Computed values

Compound & Space group & Theory & Remark & Result \\
\hline
In-Co compound In$_4$Co & I4/mmm, tetragonal & SevenNet-l3i5 (machine-learned potential) & - & unit cell volume 227.7 Å³; number of atoms in the cell 10 \\
rutile CoF$_2$ & - & LDA & - & unit cell volume 63.54 Å³; number of formula units Z 2 \\
Nb2MoS2Se4 & P3m1 & rev-vdW-DF2 & - & unit cell volume 190.2 Å³; number of formula units Z 1; volume per atom 21.14 Å³ \\
Ga$_2$Al$_3$Sb$_4$As & Imm2, orthorhombic & PBEsol & - & unit cell volume 553.5 Å³; number of formula units Z 2; volume per atom 27.68 Å³ \\
BaN6 & Fddd & PBEsol & - & unit cell volume 944.5 Å³; number of formula units Z 8 \\
Ag$_5$InPO$_6$ & P312, trigonal & MACE-MPA-0 (machine-learned potential) & - & unit cell volume 171.9 Å³; number of formula units Z 1; volume per atom 13.23 Å³ \\
BeO & P42/mnm & PBEsol & - & unit cell volume 57.27 Å³; number of formula units Z 4; volume per atom 7.159 Å³ \\
ordered Ba$_{0.75}$Ca$_{0.25}$F$_2$ & Pm-3m, cubic & r2SCAN & - & unit cell volume (12 atoms) 217.2 Å³; volume per atom 18.10 Å³ \\
Mn-In-Al compound MnInAl$_2$ & Cmcm, orthorhombic & r2SCAN & - & unit cell volume 2786 Å³; number of formula units Z 40 \\
MgSb$_2$Te$_2$Se$_2$ & R-3m, rhombohedral & vdW-DF-cx & - & unit cell volume (hexagonal axes, 21 atoms) 580.4 Å³ \\
Hf-V-Ru compound Hf$_2$V$_3$Ru & P6$_3$/mmc, hexagonal & r2SCAN & - & unit cell volume 193.3 Å³; number of atoms in the cell 12; volume per atom 16.11 Å³ \\
PbSi3Te4 & R3m & r²SCAN+rVV10 & - & unit cell volume (hexagonal axes, Z = 3) 694.6 Å³; volume per atom 28.94 Å³ \\
Ca-Pt-Li compound Ca$_2$Pt$_2$Li & Immm, orthorhombic & HISS+SOC & - & unit cell volume 209.4 Å³; number of atoms in the cell 10 \\
tungsten chloride WCl$_3$ & Pm-3m, cubic & r²SCAN+rVV10 & - & unit cell volume 112.0 Å³; number of formula units Z 1; volume per atom 28.00 Å³ \\
lithium cerium bromide Li$_3$CeBr$_6$ & C2, monoclinic & r²SCAN+U & - & unit cell volume 558.2 Å³; number of formula units Z 2; volume per atom 27.91 Å³ \\
Ni-Ru compound NiRu & P4/mmm, tetragonal & PET-OMat-S (machine-learned potential) & - & unit cell volume (2 atoms) 24.67 Å³ \\
Ca$_6$SnSiO$_2$ & P4/mmm, tetragonal & LDA & - & unit cell volume 202.6 Å³; number of formula units Z 1 \\
Ti$_2$MoWGe$_4$Si$_4$ & C222, orthorhombic & r2SCAN & - & unit cell volume (24 atoms) 349.8 Å³ \\
GeSi7 & P-4m2 & PBEsol & - & unit cell volume 162.8 Å³; number of formula units Z 1; volume per atom 20.35 Å³ \\
SrTa$_2$S$_4$O$_2$ & C2, monoclinic & HSE06 & - & unit cell volume 372.6 Å³; number of atoms in the cell 18; volume per atom 20.70 Å³ \\
silver gold gallium selenide AgAuGa$_2$Se$_4$ & I-4, tetragonal & r²SCAN+D3(BJ) & - & unit cell volume 388.4 Å³; number of atoms in the cell 16 \\
platinum aluminum silicide Pt$_2$Al$_2$Si & P-3m1, trigonal & rev-vdW-DF2 & - & unit cell volume (Z = 1) 79.70 Å³; volume per atom 15.94 Å³ \\
titanium platinum cobalt germanide TiPt$_2$CoGe$_2$ & P-6m2, hexagonal & r2SCAN & doubtful & unit cell volume (Z = 1) 88.34 Å³; volume per atom 14.72 Å³ \\
C38-type MnAlGe & - & PBEsol & - & unit cell volume (6 atoms) 86.82 Å³; volume per atom 14.47 Å³ \\
TlSbTe2 & R-3m & rev-vdW-DF2 & - & unit cell volume (hexagonal axes, Z = 3) 405.7 Å³ \\
Cu$_2$InBS$_4$ & I-4, tetragonal & r2SCAN & - & unit cell volume (Z = 2) 279.2 Å³ \\
holmium selenide HoSe$_3$ & Cmcm, orthorhombic & vdW-DF-cx & - & unit cell volume (Z = 4) 359.2 Å³ \\
Pd3CuGa2 & P4/mmm & LDA & - & unit cell volume 80.63 Å³; number of formula units Z 1; volume per atom 13.44 Å³ \\
CuZn2 & P21/m & r²SCAN+rVV10 & - & unit cell volume 152.6 Å³; number of formula units Z 4 \\
cesium silver titanium sulfide Cs$_2$Ag$_2$TiS$_4$ & P4$_2$/mcm, tetragonal & HSE06 & - & unit cell volume (Z = 2) 517.3 Å³ \\
Co-Cu-Al compound CoCuAl & P3m1, trigonal & PET-OMat-S (machine-learned potential) & - & unit cell volume 37.18 Å³; number of atoms in the cell 3 \\
Zn$_2$SnSiAs$_4$ & I-4, tetragonal & r2SCAN & - & unit cell volume (16 atoms) 373.1 Å³ \\